Computed values

As1 O12 Y6 (#148) / r²SCAN / E_hull 69 meV atom⁻¹ / E_coh 6.55 eV/atom / D(EF) 0.46 per eV per atom / bare Sommerfeld coefficient 20.5 mJ/(mol K²) / density ρ 5.34 g cm⁻³
Ge1 Mn1 Sc1 (#129) / r²SCAN / E_hull 25 meV atom⁻¹ / E_coh 4.37 eV/atom / D(EF) 0.74 per eV per atom / bare Sommerfeld coefficient 5.22 mJ/(mol K²) / density ρ 5.47 g cm⁻³
Au5 Mg6 Ni1 (#65) / r²SCAN / E_hull 31 meV atom⁻¹ / E_coh 3.18 eV/atom / D(EF) 0.30 per eV per atom / bare Sommerfeld coefficient 8.6 mJ/(mol K²) / density ρ 9.75 g cm⁻³ / formation enthalpy with spin-orbit coupling -0.522 eV/atom
C1 Cl1 La2 (#166) / r²SCAN / E_hull 0.0 meV atom⁻¹ / E_coh 5.46 eV/atom / D(EF) 0.41 per eV per atom / bare Sommerfeld coefficient 3.88 mJ/(mol K²) / density ρ 5.70 g cm⁻³
Mn1 S1 Te1 (#156) / r2SCAN+rVV10 / E_hull 153 meV atom⁻¹ / E_coh 3.60 eV/atom / D(EF) 0.36 per eV per atom / bare Sommerfeld coefficient 2.52 mJ/(mol K²) / density ρ 5.44 g cm⁻³ / formation enthalpy with spin-orbit coupling -0.584 eV/atom
As1 Au2 P1 Sr2 (#187) / r²SCAN / E_hull 7 meV atom⁻¹ / E_coh 3.83 eV/atom / D(EF) 0.03 per eV per atom / bare Sommerfeld coefficient 0.48 mJ/(mol K²) / density ρ 7.79 g cm⁻³ / formation enthalpy with spin-orbit coupling -1.057 eV/atom
Sc3MgAu4 (R-3m) / r²SCAN / E_hull 0.0 meV atom⁻¹ / E_coh 4.26 eV/atom / D(EF) 0.48 per eV per atom / bare Sommerfeld coefficient 8.96 mJ/(mol K²) / density ρ 10.37 g cm⁻³ / formation enthalpy with spin-orbit coupling -0.849 eV/atom
In2MoTeO8 (Cmmm) / r²SCAN / E_hull 91 meV atom⁻¹ / E_coh 4.62 eV/atom / D(EF) 0.04 per eV per atom / bare Sommerfeld coefficient 1.1 mJ/(mol K²) / density ρ 6.50 g cm⁻³ / formation enthalpy with spin-orbit coupling -1.663 eV/atom